DFT results

Mo [Im-3m], +1.6% biaxial strain in the (110) plane, other dimensions held by PBEsol+DMFT → electronic heat capacity coefficient γ 1.558 mJ/(mol K²) [experiment: unstrained Mo (Im-3m): Sommerfeld coefficient 1.83 mJ/(mol K²) (natural isotopic composition)]
Ta₄Mo [#166] by PBEsol+DMFT → electronic heat capacity coefficient γ 14.380 mJ/(mol K²)